At the PBE+D3(BJ) level, AlBNAs [P-6m2] shows a unit-cell volume (Z = 1) of 60.76 Å³.
According to MACE-MPA-0 (machine-learned potential), Sr3GeS [P3m1] has a cell volume V (5 atoms) of 183.2 Å³ and a volume per atom of 36.63 Å³.
According to DFT-PBEsol, CuAl3 [P4/mmm] has a unit-cell volume of 58.68 Å³ and a number of atoms in the cell of 4.
At the SevenNet-l3i5 (machine-learned potential) level, TaRePb2Si2 [C2/m] shows a volume of the unit cell (12 atoms) of 218.9 Å³ and a volume per atom of 18.24 Å³.
At the DFT-r2SCAN level, Ac3Mg2Au3In [Amm2] shows a volume of the unit cell of 493.9 Å³ and a number of atoms in the cell of 18.
According to EAM (force field), FePd8Cu2 [C2/m] has a conventional cell volume (Z = 2) of 308.6 Å³.
According to DFT (LDA), MgCd2S2Se [Imm2] has a unit cell volume (12 atoms) of 297.7 Å³ and a volume per atom of 24.81 Å³.
According to DFT (LDA), CaGa6 [Pm-3m] has a volume of the conventional unit cell of 199.8 Å³, a number of atoms in the cell of 7 and a volume per atom of 28.54 Å³.
According to DFT-PBEsol, La2NiCu [Amm2] has a cell volume of 182.7 Å³ and a number of formula units Z of 2.
According to PET-OMat-S (machine-learned potential), Sn3C5 [P-43m] has a unit-cell volume (Z = 1) of 105.0 Å³.
According to DFT-PBEsol, ZrTiGe [I4/mmm] has a cell volume of 210.8 Å³ and a number of formula units Z of 4.
According to DFT-PBE, kesterite-type Cu2ZnGeS4 has a cell volume V (Z = 2) of 306.4 Å³ and a volume per atom of 19.15 Å³.